Computed values

| Formula | Symmetry | Functional | Result |
|---|---|---|---|
| Pd6LaGe4 | P-6m2, No. 187 | DFT (r2SCAN) | ε_2 at 0.5 eV excluding the intraband (Drude) term 74; ε_2 at 0.75 eV excluding the intraband (Drude) term 53; ε_2 at 1 eV excluding the intraband (Drude) term 34; ε_2 at 1.25 eV excluding the intraband (Drude) term 25; ε_2 at 1.5 eV excluding the intraband (Drude) term 23; ε_2 at 2 eV excluding the intraband (Drude) term 17 |
| HfTa4Nb3 | P4/mmm | DFT (r2SCAN) | ε_2 at 0.5 eV excluding the intraband (Drude) term 72; ε_2 at 0.75 eV excluding the intraband (Drude) term 38; ε_2 at 1 eV excluding the intraband (Drude) term 21; ε_2 at 1.25 eV excluding the intraband (Drude) term 16; ε_2 at 1.5 eV excluding the intraband (Drude) term 13; ε_2 at 2 eV excluding the intraband (Drude) term 8.3 |
| CrGaAl | P42/mmc | DFT (r2SCAN) | ε_2 at 3 eV excluding the intraband (Drude) term 21; ε_2 at 5 eV excluding the intraband (Drude) term 11 |
| La2Ni3ZnGa4 | P-4m2 | DFT (r2SCAN) | ε_2 at 0.5 eV excluding the intraband (Drude) term 78; ε_2 at 0.75 eV excluding the intraband (Drude) term 47; ε_2 at 1 eV excluding the intraband (Drude) term 29; ε_2 at 1.25 eV excluding the intraband (Drude) term 21; ε_2 at 1.5 eV excluding the intraband (Drude) term 23; ε_2 at 2 eV excluding the intraband (Drude) term 14 |
| Sr2Ir2Ga2B | C2/m | DFT (r2SCAN) | ε_2 at 0.5 eV excluding the intraband (Drude) term 41; ε_2 at 0.75 eV excluding the intraband (Drude) term 20; ε_2 at 1 eV excluding the intraband (Drude) term 15; ε_2 at 1.25 eV excluding the intraband (Drude) term 16; ε_2 at 1.5 eV excluding the intraband (Drude) term 15; ε_2 at 2 eV excluding the intraband (Drude) term 12 |
| AgRh4Mg5 | P4/mmm, No. 123 | DFT (r2SCAN) | ε_2 at 3 eV excluding the intraband (Drude) term 7.2; ε_2 at 5 eV excluding the intraband (Drude) term 4.6 |
| Zn4HfSc | F-43m, No. 216 | DFT (r2SCAN) | ε_2 at 3 eV excluding the intraband (Drude) term 8.0; ε_2 at 5 eV excluding the intraband (Drude) term 9.1 |
| IrMg | C2/m, No. 12 | DFT (r2SCAN) | ε_2 at 3 eV excluding the intraband (Drude) term 20; ε_2 at 5 eV excluding the intraband (Drude) term 8.3 |
| AuHf2Si2 | P4/mbm, No. 127 | DFT (r2SCAN) | ε_2 at 0.5 eV excluding the intraband (Drude) term 33; ε_2 at 0.75 eV excluding the intraband (Drude) term 24; ε_2 at 1 eV excluding the intraband (Drude) term 21; ε_2 at 1.25 eV excluding the intraband (Drude) term 19; ε_2 at 1.5 eV excluding the intraband (Drude) term 22; ε_2 at 2 eV excluding the intraband (Drude) term 22 |
| La2RhZn3Ge4 | P-4m2 | DFT (r2SCAN) | ε_2 at 0.5 eV excluding the intraband (Drude) term 79; ε_2 at 0.75 eV excluding the intraband (Drude) term 51; ε_2 at 1 eV excluding the intraband (Drude) term 34; ε_2 at 1.25 eV excluding the intraband (Drude) term 30; ε_2 at 1.5 eV excluding the intraband (Drude) term 28; ε_2 at 2 eV excluding the intraband (Drude) term 23 |
| Al3Pt3Pd2 | Immm, No. 71 | DFT (r2SCAN) | ε_2 at 0.5 eV excluding the intraband (Drude) term 54; ε_2 at 0.75 eV excluding the intraband (Drude) term 41; ε_2 at 1 eV excluding the intraband (Drude) term 32; ε_2 at 1.25 eV excluding the intraband (Drude) term 30; ε_2 at 1.5 eV excluding the intraband (Drude) term 23; ε_2 at 2 eV excluding the intraband (Drude) term 17 |
| LuLa2Si2 | P4/mbm, No. 127 | DFT (r2SCAN) | ε_2 at 0.5 eV excluding the intraband (Drude) term 27; ε_2 at 0.75 eV excluding the intraband (Drude) term 22; ε_2 at 1 eV excluding the intraband (Drude) term 17; ε_2 at 1.25 eV excluding the intraband (Drude) term 26; ε_2 at 1.5 eV excluding the intraband (Drude) term 31; ε_2 at 2 eV excluding the intraband (Drude) term 17 |
| RuScLaSi2 | I-4m2, No. 119 | DFT (r2SCAN) | ε_2 at 0.5 eV excluding the intraband (Drude) term 27; ε_2 at 0.75 eV excluding the intraband (Drude) term 20; ε_2 at 1 eV excluding the intraband (Drude) term 24; ε_2 at 1.25 eV excluding the intraband (Drude) term 24; ε_2 at 1.5 eV excluding the intraband (Drude) term 17; ε_2 at 2 eV excluding the intraband (Drude) term 22 |
| Ga2Zn3Ag3 | C2/m, No. 12 | DFT (r2SCAN) | ε_2 at 0.5 eV excluding the intraband (Drude) term 77; ε_2 at 0.75 eV excluding the intraband (Drude) term 73; ε_2 at 1 eV excluding the intraband (Drude) term 53; ε_2 at 1.25 eV excluding the intraband (Drude) term 38; ε_2 at 1.5 eV excluding the intraband (Drude) term 28; ε_2 at 2 eV excluding the intraband (Drude) term 20 |
| Ca3MgZn8 | R3m | DFT (r2SCAN) | ε_2 at 0.5 eV excluding the intraband (Drude) term 136; ε_2 at 0.75 eV excluding the intraband (Drude) term 55; ε_2 at 1 eV excluding the intraband (Drude) term 39; ε_2 at 1.25 eV excluding the intraband (Drude) term 32; ε_2 at 1.5 eV excluding the intraband (Drude) term 30; ε_2 at 2 eV excluding the intraband (Drude) term 17 |
| ZnRhYLa | F-43m, No. 216 | DFT (r2SCAN) | ε_2 at 3 eV excluding the intraband (Drude) term 15; ε_2 at 5 eV excluding the intraband (Drude) term 8.3 |
| BiInLa2 | Cmcm, No. 63 | r²SCAN+rVV10 | ε_2 at 3 eV excluding the intraband (Drude) term 10; ε_2 at 5 eV excluding the intraband (Drude) term 9.8 |
| NiPt2Ge | Fmmm, No. 69 | DFT (r2SCAN) | ε_2 at 3 eV excluding the intraband (Drude) term 17; ε_2 at 5 eV excluding the intraband (Drude) term 8.5 |
| Nb5Ti | Cmmm, No. 65 | DFT (r2SCAN) | ε_2 at 3 eV excluding the intraband (Drude) term 17; ε_2 at 5 eV excluding the intraband (Drude) term 16 |
| Sn2Au2Pd | C2/c, No. 15 | DFT (r2SCAN) | ε_2 at 3 eV excluding the intraband (Drude) term 11; ε_2 at 5 eV excluding the intraband (Drude) term 5.8 |
| NiMg2 | Fddd, No. 70 | DFT (r2SCAN) | ε_2 at 3 eV excluding the intraband (Drude) term 12; ε_2 at 5 eV excluding the intraband (Drude) term 2.9 |
| Mg2ZrPt5 | I4/mmm | DFT (r2SCAN) | ε_2 at 0.5 eV excluding the intraband (Drude) term 24; ε_2 at 0.75 eV excluding the intraband (Drude) term 25; ε_2 at 1 eV excluding the intraband (Drude) term 26; ε_2 at 1.25 eV excluding the intraband (Drude) term 22; ε_2 at 1.5 eV excluding the intraband (Drude) term 20; ε_2 at 2 eV excluding the intraband (Drude) term 28 |
| ZnAgCa2 | Amm2, No. 38 | DFT (r2SCAN) | ε_2 at 3 eV excluding the intraband (Drude) term 3.3; ε_2 at 5 eV excluding the intraband (Drude) term 2.5 |
| BiSn3Ag4Sr2 | P-4m2, No. 115 | DFT (r2SCAN) | ε_2 at 0.5 eV excluding the intraband (Drude) term 97; ε_2 at 0.75 eV excluding the intraband (Drude) term 46; ε_2 at 1 eV excluding the intraband (Drude) term 25; ε_2 at 1.25 eV excluding the intraband (Drude) term 14; ε_2 at 1.5 eV excluding the intraband (Drude) term 9.1; ε_2 at 2 eV excluding the intraband (Drude) term 6.6 |
| Ga3ThCa | Cmcm, No. 63 | DFT (r2SCAN) | ε_2 at 0.5 eV excluding the intraband (Drude) term 21; ε_2 at 0.75 eV excluding the intraband (Drude) term 31; ε_2 at 1 eV excluding the intraband (Drude) term 29; ε_2 at 1.25 eV excluding the intraband (Drude) term 24; ε_2 at 1.5 eV excluding the intraband (Drude) term 27; ε_2 at 2 eV excluding the intraband (Drude) term 21 |
| InAu3Mg4Sr2 | P-4m2, No. 115 | DFT (r2SCAN) | ε_2 at 3 eV excluding the intraband (Drude) term 3.9; ε_2 at 5 eV excluding the intraband (Drude) term 4.4 |
| CsCl-type ZnNd | - | DFT (r2SCAN) | ε_2 at 3 eV excluding the intraband (Drude) term 13; ε_2 at 5 eV excluding the intraband (Drude) term 4.5 |
| GaCoFe4 | P4/mmm, No. 123 | DFT (r2SCAN) | ε_2 at 0.5 eV excluding the intraband (Drude) term 51; ε_2 at 0.75 eV excluding the intraband (Drude) term 46; ε_2 at 1 eV excluding the intraband (Drude) term 28; ε_2 at 1.25 eV excluding the intraband (Drude) term 23; ε_2 at 1.5 eV excluding the intraband (Drude) term 23; ε_2 at 2 eV excluding the intraband (Drude) term 18 |
| CuMoNb2 | P4/mmm, No. 123 | DFT (r2SCAN) | ε_2 at 3 eV excluding the intraband (Drude) term 25; ε_2 at 5 eV excluding the intraband (Drude) term 15 |
| Pt2PdTi5 | P-4m2, No. 115 | DFT (r2SCAN) | ε_2 at 0.5 eV excluding the intraband (Drude) term 86; ε_2 at 0.75 eV excluding the intraband (Drude) term 63; ε_2 at 1 eV excluding the intraband (Drude) term 51; ε_2 at 1.25 eV excluding the intraband (Drude) term 42; ε_2 at 1.5 eV excluding the intraband (Drude) term 35; ε_2 at 2 eV excluding the intraband (Drude) term 20 |
| Y2AuSi | Amm2 | DFT (r2SCAN) | ε_2 at 0.5 eV excluding the intraband (Drude) term 27; ε_2 at 0.75 eV excluding the intraband (Drude) term 22; ε_2 at 1 eV excluding the intraband (Drude) term 24; ε_2 at 1.25 eV excluding the intraband (Drude) term 16; ε_2 at 1.5 eV excluding the intraband (Drude) term 23; ε_2 at 2 eV excluding the intraband (Drude) term 19 |
| Ti3Rh2Zn3 | P-62m | DFT (r2SCAN) | ε_2 at 3 eV excluding the intraband (Drude) term 17; ε_2 at 5 eV excluding the intraband (Drude) term 11 |